r2SCAN run on Mg3 Mn1 S4 in P2/c, monoclinic, evaluated at temperature T = 600 K finished: frequency ω at which the normalized cumulative κL of 100 nm grains reaches 50% = 86 cm⁻¹, frequency ω at which the normalized cumulative κL of 100 nm grains reaches 90% = 260 cm⁻¹
r2SCAN run on Cu2 F6 Ge1 in P4_2/mnm, tetragonal (remark: has imaginary modes; without LO-TO splitting) finished: highest-frequency Γ mode without LO–TO splitting = 567 cm⁻¹
r2SCAN+rVV10 shifted to the HSE06 gap run on Ca1 Ga6 Te10 in C2, monoclinic finished: calculated E_onset − Eg = 0.26 eV, direct absorption onset at α = 10 μm⁻¹ = 2.65 eV, 589 nm absorption coefficient due to k-conserving transitions = 3.0 per μm, ideal solar cell efficiency for a 0.5 μm thick absorber with direct absorption only = 20.6 %
r2SCAN run on Mn1 S3 V1 in P2_1/m, monoclinic finished: magnetic moment = 0.00 μB/atom